| Formula | Space group | Method | Remark | Result |
|---|---|---|---|---|
| BiCaSe4Y | #10 | HSEsol | - | cell volume V (7 atoms) 195.9 Å³ |
| HIr3Ta | #221 | SCAN | - | cell volume V 60.30 Å³; number of formula units Z 1 |
| CuF6Pb | #147 | PBEsol | doubtful | volume of the conventional unit cell 346.2 Å³; number of formula units Z 3 |
| NbPd4 | I4/m | vdW-DF2 | - | conventional cell volume (10 atoms) 170.1 Å³ |
| SbY3 | #194 | PBE | - | volume of the unit cell 224.4 Å³; number of formula units Z 2 |
| CoFeIn2O6 | #156 | r2SCAN+U | - | conventional cell volume 230.8 Å³; number of atoms in the cell 20; volume per atom 11.54 Å³ |
| AgNb2O6 | #2 | PET-OMat-S (machine-learned potential) | - | cell volume V (9 atoms) 125.7 Å³ |
| Co3PdPt | #44 | PBEsol | - | volume of the conventional unit cell (10 atoms) 123.9 Å³ |
| cubic barium chloride | #225 | LDA | - | unit-cell volume 363.6 Å³; number of formula units Z 4 |
| titanium dioxide | #152 | PBE | - | cell volume V 181.6 Å³; number of atoms in the cell 9 |
| Ba3O9Pt2 | #167 | r2SCAN | - | cell volume (hexagonal axes) 1215 Å³; number of atoms in the cell 84; volume per atom 14.46 Å³ |
| Hg3Te4Zn | #160 | PBEsol | - | conventional cell volume (hexagonal axes) 787.5 Å³; number of formula units Z 3; volume per atom 32.81 Å³ |
| Mg6AuAg | I4/mmm | EAM (force field) | doubtful | cell volume (16 atoms) 332.8 Å³ |
| Sr2Ca2Bi2O | I4/mmm | r2SCAN | - | cell volume (14 atoms) 402.2 Å³ |
| zirconium diantimonide | #70 | PBE | - | volume of the unit cell (24 atoms) 564.3 Å³ |
| Li5O8V3 | #5 | r2SCAN | - | unit cell volume (Z = 2) 267.8 Å³; volume per atom 8.370 Å³ |
| Cu2HfPd9 | #123 | r2SCAN | - | volume of the unit cell 177.1 Å³; number of formula units Z 1 |
| C2H4Li2N2O6S | #14 | r2SCAN+rVV10 | - | unit cell volume 636.5 Å³; number of formula units Z 4 |
| Al3NAs2 | P3m1 | PBE | - | volume of the conventional unit cell (12 atoms) 226.1 Å³ |
| Bi2ClLaO4 | #123 | PBEsol | - | unit cell volume (8 atoms) 139.4 Å³ |
| Ni3Bi4 | C2/m | PBE | - | unit cell volume 301.2 Å³; number of atoms in the cell 14; volume per atom 21.52 Å³ |
| AsO4V | #88 | PBEsol | - | volume of the conventional unit cell (24 atoms) 253.2 Å³ |
| CsRbMnF5 | Pmmm | SevenNet-l3i5 (machine-learned potential) | - | cell volume V (8 atoms) 172.5 Å³ |
| AuIn3Sc2 | #156 | PET-MAD-S 1.6 (machine-learned potential) | - | volume of the unit cell (6 atoms) 133.1 Å³ |
| CdZnO2 | Pmmm | rev-vdW-DF2 | - | unit-cell volume 49.43 Å³; number of formula units Z 1 |
| MnNb4Ru | #59 | r2SCAN | - | unit cell volume 192.1 Å³; number of atoms in the cell 12 |
| K | Fm-3m | AM05 | - | cell volume V (4 atoms) 250.5 Å³; volume per atom 62.63 Å³ |
| Cu4FeS4 | #121 | MACE-MPA-0 (machine-learned potential) | - | cell volume (Z = 2) 301.2 Å³ |
| CuNiTe | #216 | r2SCAN+rVV10 | - | volume of the unit cell 195.0 Å³; number of formula units Z 4 |
| LaCe2Fe3Ge9 | Fmm2 | LDA | - | cell volume (Z = 4) 1041 Å³ |
| AsNb2Rb3Se11 | #9 | HSE06+D3 | - | unit cell volume (Z = 4) 1850 Å³; volume per atom 27.21 Å³ |
| AcGaO | #141 | r2SCAN+rVV10 | - | conventional cell volume 558.7 Å³; number of atoms in the cell 24; volume per atom 23.28 Å³ |